According to r2SCAN+rVV10, triclinic C16H28N2O5 in P1, triclinic has a bulk modulus of 13 GPa.
At the DFT (r2SCAN) level, Pd4PtCu7 in P-3m1 shows a bulk modulus of 179 GPa.
According to DFT (r2SCAN), CaTi(SO4)3 in R3c has a bulk modulus of 63 GPa.
According to HSEsol, cubic Mn-Co-In compound MnCo2In in Fm-3m, cubic (remark: doubtful) has a bulk modulus of 104 GPa.
According to r2SCAN+rVV10, KTl5Br6 in C2/m has a bulk modulus of 21 GPa.
According to r2SCAN+U, triclinic Na5Mn2AlF12 (sodium manganese aluminum fluoride) in P-1, triclinic has a bulk modulus of 50 GPa.
According to DFT (r2SCAN), tetragonal Sc-Ru-Cu compound Sc5RuCu4 in P4/mmm, tetragonal has a bulk modulus of 104 GPa.
At the DFT (r2SCAN) level, monoclinic V-Mo compound V6Mo in C2/m, monoclinic shows a bulk modulus of 156 GPa.
According to DFT (r2SCAN), monoclinic Zr4Cu2S (zirconium copper sulfide) in C2/m, monoclinic has a bulk modulus of 125 GPa.
According to DFT (r2SCAN), hexagonal La-Cu-Al-Sn compound La3CuAl3Sn2 in P-62m, hexagonal has a bulk modulus of 65 GPa.
At the PET-MAD-S 1.6 (machine-learned potential) level, HfTi3V6Mo4 in Cm shows a bulk modulus of 149 GPa.
According to DFT (r2SCAN), rhombohedral Co-Pt-Sn compound Co2PtSn4 in R-3m, rhombohedral has a bulk modulus of 104 GPa.